Computed values

We ran DFT (r2SCAN) on Sc₂Li₃Na₃F₁₂ garnet (remark: without LO-TO splitting) and found that its top optical phonon is 608 cm-1. We ran DFT (PBEsol) on B₆Sb [R-3m] (remark: without LO-TO splitting) and found that its top optical phonon is 981 cm-1. When CoSeO₃·H₂O [P2₁/c] is calculated with r2SCAN+U+rVV10 (remark: without LO-TO splitting), the top optical phonon is 3579 cm-1. When ScCdCuS₃ [Cm] is calculated with DFT (PBEsol) (remark: without LO-TO splitting), the top optical phonon is 373 cm-1. We ran rVV10 on MoZrSe₃Te [P3m1] ((0001) biaxial strain, ε = +1%) (remark: without LO-TO splitting) and found that its top optical phonon is 300 cm-1. We ran DFT (r2SCAN) on CrAl₂S₄ [P-1] (remark: without LO-TO splitting) and found that its top optical phonon is 422 cm-1. We ran hybrid DFT (HSE06) on PtSnO₄ [I4₁md] (remark: without LO-TO splitting) and found that its top optical phonon is 804 cm-1. We ran DFT (r2SCAN) on In3As2 [R-3m] (remark: without LO-TO splitting) and found that its top optical phonon is 152 cm-1. We ran DFT (r2SCAN) on RbKO2 [C2/c] (+2.25% uniaxial strain along [001]) (remark: without LO-TO splitting) and found that its top optical phonon is 834 cm-1. When BiY₄SbS₄ [P4/mmm] is calculated with DFT (PBEsol) (remark: without LO-TO splitting), the top optical phonon is 340 cm-1. When MoC [Cmcm] (at p = 8 GPa) is calculated with HSE12 (remark: without LO-TO splitting), the top optical phonon is 586 cm-1. We ran DFT (LDA) on NiSi2 [Fm-3m] (remark: without LO-TO splitting) and found that its top optical phonon is 342 cm-1.